Calculated properties

compound	symmetry	functional	result
AlIrO4	Cmmm	r2SCAN meta-GGA	Drude plasma frequency 0.40 eV; square root of the mean-square Fermi velocity 1.69 ×10⁵ m/s; ρλ 530 ×10⁻¹⁶ Ω m²; ħω_p,min 0.29 eV; maximum plasma frequency 0.56 eV; electrical resistivity times electron mean free path (ρ·λ) for transport along the best axis 286 ×10⁻¹⁶ Ω m²
CrV3(PO4)6	#146	r2SCAN+U	Cr 3d electron count per atom (filled states) 4.0; Cr 3d-band center vs. VBM (occupied states) -2.06 eV; V 3d electron count per atom (filled states) 2.8; V 3d-band center vs. VBM (occupied states) -5.03 eV; P 3p electron count per atom (filled states) 1.0; P 3p-band center vs. VBM (occupied states) -5.89 eV